Ti2ON2 (C2/c) by DFT (r2SCAN) -> E_f -2.1 eV atom⁻¹
ordered La2BiAs0.5P0.5 (P2/m) by r2SCAN+rVV10 -> L* 65, a* coordinate in CIELAB color space -3, colour coordinate b* -6, CIELAB chroma C* 7
MnAg2SiSe4 (Pmn21) by r2SCAN+rVV10 -> largest sphere-integrated spin magnetic moment 4.26 μB, energy of the lowest competing magnetic order relative to the lowest altermagnetic order -4.5 meV per magnetic atom
TaHfC2 (P4/mmm) by DFT (r2SCAN) -> R(450 nm) 31 %, R(550 nm) 26 %, R(633 nm) 30 %, R(650 nm) 34 %
InTlCl6 (C2), ε_biax = -3.6% in the (001) plane by HSE06+D3 -> maximum distance from Cl to its first-shell neighbors 2.580 Å, strain along the (001) plane normal 1.373 %
zinc monoselenide (ZnSe), vacancy–hydrogen defect pair (V_Se–H_i) by hybrid DFT (HSE06) (remark: at or just beyond a band edge in HSE06) -> (3+/+) thermodynamic transition level above the valence band edge 0.00 eV, (3+/+) thermodynamic transition level below the conduction band edge 2.41 eV
Ir5La (10-10) surface (P6/mmm), outermost layer Ir, subsurface 2 Ir by DFT (r2SCAN) -> work function φ 5.7 eV
Pd5Si (Cm) by DFT (r2SCAN) -> partial DOS of Pd 4d states at EF per eV and Pd atom 0.45, partial DOS of Si 3p states at EF per eV and Si atom 0.27
Na2LaIrH8 (P-3m1) by DFT (r2SCAN) -> average volume per atom 11 Å³ per atom
SnInBr3 (C2/m) by DD-r2SCANH -> calculated bandgap energy 3.1 eV
BiGaRh2S6 (P21/m), electrons by r2SCAN + SOC (remark: The undoped crystal's own electrons and holes change the coefficient by 10 μV/K or more up to 10¹⁸ per cm³ at 600 K and up to 10¹⁹ at 900 K, and the second set's often at heavier doping and lower temperature too. Those values hang on the gap, and on giving electrons and holes the same relaxation time. r2SCAN usually makes a gap too narrow. HSE06 gives these bands a gap of 1.55 eV) -> peak τ-scaled power factor σS²/τ at 300 K 11 ×10¹⁰ W/(m K² s), peak τ-scaled power factor σS²/τ at 600 K 18 ×10¹⁰ W/(m K² s), peak τ-scaled power factor σS²/τ at 900 K 22 ×10¹⁰ W/(m K² s)
Pt3Fe2 (I4/mmm) by DFT-PBEsol -> frequency of the lowest Γ-point optical mode (negative values denote imaginary frequencies) 73.71 cm-1
Pt2In2Te5 (P2/m) by r2SCAN+rVV10 -> magnetic moment per atom 0.0 μB per atom
PtPd2LiB (21-31) surface (P-62m) by DFT (r2SCAN) -> E_surf 1.6 J m-2
ScMnMgO4 (P43) by r2SCAN+U -> average volume per atom 11 Å³ per atom
InCu2BS4 (I-4), 600 K by DFT (r2SCAN) -> size of cubic forces relative to harmonic forces in per cent for classical thermal motion 26, percent of heat-carrying phonon scattering due to four-phonon processes 22, percentage of κ_lat carried by phonon coherences 11